First-principles data

Crystal & Space group & Case & experiment & Theory & Remark & Result \\
\hline
IrRhTi$_2$ & P4/mmm & - & - & DFT-r2SCAN & - & calculated band gap in the presence of spin-orbit coupling 0.00 eV \\
tungsten disulfide & P6$_3$/mmc & - & - & DFT-HSE06 & - & calculated electronic band gap of a single layer 2.32 eV \\
Bi$_3$O$_3$S & R$\bar{3}$ & - & - & DFT-r2SCAN & - & average volume per atom 20.2 Å³/atom \\
Cu$_2$HgSSiTe$_3$ & Cm & at 300 kelvin & - & r2SCAN+rVV10 & - & frequency below which phonons contribute 50% of κ$_L$ 25 cm^-1; frequency below which phonons contribute 90% of κ$_L$ 81 cm^-1 \\
O$_4$OsSr & Pbcm & - & - & DFT-r2SCAN & - & electronic density of states at the Fermi level N(E$_F$) 0.21 per eV per atom \\
AgPt$_3$Zn$_2$ & P4/mmm & - & - & DFT-r2SCAN & metallic, and in good metals electrons carry most of the heat & B/G 3.13; speed of sound (longitudinal) 4.14 km/s; shear wave velocity 1.96 km/s; average acoustic velocity 2.20 km/s; Debye temperature 267 K; amorphous limit of the lattice thermal conductivity 0.74 W m⁻¹ K⁻¹ \\
tin disulfide & R$\bar{3}$m & - & SnS2 (P-3m1): bulk modulus = 27.9 GPa & r2SCAN+rVV10 & - & calculated direct-gap volume deformation potential a$_V$ 0.78 eV; bulk modulus under hydrostatic loading 25.2 GPa \\
B$_3$H$_2$Na$_3$O$_7$ & Pnma & - & - & r2SCAN with spin–orbit coupling & - & VB spin splitting 0.00 meV; k-linear spin-splitting coefficient of the valence band 0.00 eV Å; conduction-band spin splitting 0.00 meV; conduction-band spin-splitting constant α 0.00 eV Å \\
Co$_4$NiPt & P6/mmm & - & - & DFT-r2SCAN & - & average volume per atom 11.8 Å³/atom \\
Al$_6$F$_{21}$NaRb$_2$ & C2 & substitutional magnesium on the sodium site, optimal growth conditions for forming the defect & - & r2SCAN with HSE06 band edges & further charges may be stable; By its imaginary polar vibration the perfect crystal would distort at 0 K, and these numbers are for the undistorted form & midgap formation energy -2.00 eV \\
TlScF6 & R-3 & - & - & DFT-HSE06 & doubtful: it relaxed to a cell whose proportions differ from the given one's by over 8% & calculated minimum direct band gap 6.453 eV; reciprocal of the direction-averaged inverse hole effective mass 1.432 m_0 \\
NaBr (100) on an InN (11$\bar{2}$0) substrate & - & - & - & r2SCAN+rVV10 with HSE06 band edges & - & valence band offset E$_v$(NaBr) − E$_v$(InN) -1.92 eV; conduction band offset E$_c$(NaBr) − E$_c$(InN) 2.73 eV \\
BaCaZnP2 & Cmc21 & Zn vacancy & - & r2SCAN+rVV10 with HSE06 band edges & further charges may be stable & E(4+/2-) - E$_{VBM}$ 0.14 eV; E$_{CBM}$ - E(4+/2-) 1.05 eV \\
magnesium oxide & - & substitutional nitrogen on the oxygen site neighboring substitutional aluminum on the magnesium site & - & DFT-r2SCAN & Al_Mg–N_O(+4) may not be converged & metastable E(4+/3+) - E$_{VBM}$ -0.68 eV \\
(100)-oriented Heusler AlCo$_2$Ti surface & - & 2 Co termination above TiAl and, on the other side, TiAl termination above 2 Co & - & DFT-r2SCAN & - & average surface energy of the two slab faces 2.94 J m⁻²; average isotropic surface stress (positive = tensile) 3.1 N/m \\
B$_2$CeNi$_3$ & P6/mmm & - & - & DFT-PBEsol & - & density ρ 8.432 g/cm³; average distance from each atom to its closest neighbor 2.227 Å; unit-cell parameter a 5.108 Å; lattice parameter c 2.944 Å; average of the 4 shortest interatomic distances from the Ni site 2.084 Å \\
Na2PtSe2 & Cmc21 & at 300 K & - & DFT-r2SCAN & - & grain-interior phonon thermal conductivity parallel to a at 100 nm grain size 3.6 W m⁻¹ K⁻¹; single-grain lattice thermal conductivity κ$_l$ (b axis, 100 nm grain) 0.64 W m⁻¹ K⁻¹; phonon thermal conductivity in the c direction inside one 100 nm grain 0.52 W m⁻¹ K⁻¹ \\
Ir$_3$Zr$_5$ & P6$_3$/mcm & - & - & DFT-r2SCAN & - & shear modulus of elasticity 50.7 GPa; Young's modulus E 138 GPa; Poisson's coefficient ν 0.36; density ρ 11.1 g/cm³; bulk modulus under hydrostatic loading 166 GPa; universal elastic anisotropy index 0.08 \\
Au$_2$Cu$_2$Sb & P4/mbm & - & - & DFT-r2SCAN & - & formation energy per atom 0.08 eV per atom \\
Mo$_3$Sn$_2$V$_3$ & R$\bar{3}$ & - & - & DFT-PBEsol & - & DOS within ~0.4 eV of E$_F$ 0.590 states/eV per atom \\
NbP6O12 & R-3 & - & - & SevenNet-l3i5 (machine-learned potential) & - & average volume per atom 19.9 Å³/atom \\
BiInTe$_2$ & R$\bar{3}$m & - & - & DFT-r2SCAN & - & calculated E$_g$ 0.00 eV \\
CsCl-type InRh & Pm$\bar{3}$m & under biaxial strain of +0.5% in the (110) plane & - & DFT-PBEsol & - & DOS within ~0.2 eV of E$_F$ 0.608 states/eV per atom; mean Fermi speed 3.800 10⁵ m/s; energy relative to the unstrained structure 0.500 meV/atom; mean in-plane stress σ$_∥$ (positive = tensile) 1.128 GPa \\
RhSiTi & Pnma & - & - & r2SCAN+rVV10 & - & DOS within ~0.4 eV of E$_F$ 0.693 states/eV per atom \\